Compound	Symmetry	Method	Cell volume V (12 atoms) [Å³]	Volume per atom [Å³]
MnPdNi	C2/m	DFT (r2SCAN)	160.5	13.37